{"compound": "RaPbSi2O6", "space_group": "No. 63", "method": "r2SCAN", "maximum phonon wavenumber [cm⁻¹]": 1162, "ωLO,max at Γ [cm⁻¹]": 1162, "DOS-weighted average phonon frequency ωav [cm⁻¹]": 414, "Debye temperature from the mean lattice vibrational frequency [K]": 795, "maximum phonon gap width Δω_max [cm⁻¹]": 112, "zero-point vibrational energy [meV atom⁻¹]": 77.1}
{"compound": "Pd8SbTe2", "space_group": "No. 12", "method": "r2SCAN", "L*": 77, "a*": 2, "CIE 1976 b* coordinate": 6, "CIELAB chroma": 6}
{"compound": "(010) Sr3Ga2O6 surface", "space_group": "No. 4", "method": "r2SCAN", "surface energy per unit area [J/m2]": 0.91}
{"compound": "VSb3Se8", "space_group": "No. 166", "system": "temperature: 300 K", "method": "r2SCAN+rVV10", "remark": "metallic, and in good metals electrons carry most of the heat; the lattice part leaves out scattering by electrons, so may be too high", "κL [W m⁻¹ K⁻¹]": 6.2, "κL (isotopically pure) [W m⁻¹ K⁻¹]": 6.3, "lattice thermal conductivity κL for 100 nm grains [W m⁻¹ K⁻¹]": 3.6, "phononic thermal diffusivity [mm²/s]": 4.0, "volumetric specific heat at constant volume [MJ/(m³ K)]": 1.54, "heat-capacity-weighted anharmonic linewidth (% of frequency)": 1.3}
{"compound": "NaLiOsCl6", "space_group": "P-31c", "method": "r2SCAN", "in-plane (ab) electron effective mass [m₀]": 20, "electron effective mass along the c axis [m₀]": 14}
{"compound": "fergusonite TbTaO4", "system": "Co_Ta center, growth conditions giving the lowest defect formation energy", "method": "r2SCAN with HSE06 band edges", "formation energy in the +3 charge state with the Fermi level at the valence band maximum [eV]": -0.19, "formation energy in the +1 charge state with the Fermi level at the valence band maximum [eV]": 1.63, "formation energy in the 0 charge state with the Fermi level at the valence band maximum [eV]": 2.59, "formation energy in the -1 charge state with the Fermi level at the valence band maximum [eV]": 3.93, "formation energy in the -2 charge state with the Fermi level at the valence band maximum [eV]": 6.38}
{"compound": "α-Al2O3", "system": "Y_Al–V_Al complex", "method": "HSE06", "remark": "Y_Al–v_Al(+1) can rearrange into a lower defect; the host may rearrange around Y_Al–v_Al(+1); Y_Al–v_Al can rearrange into a lower defect", "donor level (0/1+) above Ev [eV]": 1.01, "donor level (0/1+) below Ec [eV]": 7.09}
{"compound": "ZrNi5Al4", "space_group": "P4/mmm", "method": "r2SCAN", "unscreened free-electron (Drude) plasma energy [eV]": 6.18, "minimum unscreened plasma energy over polarizations [eV]": 4.94, "lowest-energy plasmon [eV]": 17.84, "Q_LSP (−ε′/ε″) at 633 nm": 0.12, "solar absorptivity of the opaque material [%]": 39, "daylight transmission at 10 nm thickness [%]": 39}
{"compound": "Y2MgVO6", "space_group": "P21/c", "system": "(010) surface, ending in 2 O over Y", "method": "r2SCAN+U", "surface energy per unit area [J/m2]": 1.42}
{"compound": "SrMg2Zn2Ga2", "space_group": "R-3m", "method": "r2SCAN", "average volume per atom [A^3/atom]": 21.2}
{"compound": "Ti2Co2NiCuIn2", "space_group": "No. 129", "system": "double counting: fixed, bands: r2scan, kelvin: 600", "method": "r2SCAN+DMFT at 600 K with a fixed double counting, paramagnetic", "paramagnetic DMFT band gap [eV]": 0.0, "largest dynamically screened local magnetic moment along a single axis in the paramagnetic phase (DMFT) [μ_B]": 0.48, "maximum instantaneous local moment along a single axis (DMFT) [μ_B]": 1.59}
{"compound": "HfNi7", "space_group": "No. 225", "method": "r2SCAN", "net spin magnetic moment including spin–orbit interaction [μB per formula unit]": 3.02}
{"compound": "Ag2AuSnS4", "space_group": "No. 121", "method": "r2SCAN", "density of states at the Fermi level [per eV per atom]": 0.71}
{"compound": "RbTa2Se4", "space_group": "No. 12", "method": "r2SCAN+rVV10", "Ta 5d partial density of states at the Fermi level per eV per Ta atom": 0.63, "Se 4p partial density of states at the Fermi level per eV per Se atom": 0.11}
{"compound": "TaCoRh", "space_group": "No. 12", "system": "ε_biax = -1.5% in the (001) plane", "method": "HSE06", "near-Fermi-level density of states (DOS, window half-width ≈ 0.2 eV) [states/eV per atom]": 0.403, "ΔE vs. the undeformed cell [meV atom⁻¹]": 9.619, "mean in-plane stress (negative in compression) [GPa]": -7.622}
{"compound": "P-4m2 InGaAs2(112) [zincblende (110)] on R3m ZrCl2(0001)", "method": "r2SCAN+rVV10", "W_sep [J/m2]": 0.20, "d_min (film–substrate) [Å]": 3.52, "interface dipole [eV]": 0.15}